Calculated properties

La2AuC2 (space group C2/c) / r2SCAN meta-GGA / formation energy per atom: -0.53 eV/atom
I5In4Tl (space group R-3m, rhombohedral) / r2SCAN+rVV10 / formation energy per atom: -0.51 eV/atom
AsGeMgP (space group I2_12_12_1, orthorhombic) / r2SCAN meta-GGA / formation energy per atom: -0.38 eV/atom
Nb4Mo2Al3C3 (space group C2/c) / r2SCAN meta-GGA / formation energy per atom: -0.47 eV/atom
TiCuB (space group Cmcm) / r2SCAN meta-GGA / formation energy per atom: -0.64 eV/atom
C2Y3 (space group P-3m1, trigonal) / r2SCAN meta-GGA / formation energy per atom: -0.42 eV/atom
AlCo2Fe2 (space group R-3m, rhombohedral) / r2SCAN+rVV10 / formation energy per atom: -0.28 eV/atom
B10FeY2 (space group Pbam, orthorhombic) / r2SCAN meta-GGA / formation energy per atom: -0.53 eV/atom
K7NaO4 (space group Imm2, orthorhombic) / MACE-MPA-0 (machine-learned potential) / formation energy per atom: -1.10 eV/atom
AsBiLa2 (space group R-3m, rhombohedral) / HSE06 hybrid DFT / formation energy per atom: -1.54 eV/atom
HfMg3Ni4 (space group P4/mmm, tetragonal) / r2SCAN meta-GGA / formation energy per atom: -0.19 eV/atom
IrSe2 (space group Pnma) / optB88-vdW / formation energy per atom: -0.33 eV/atom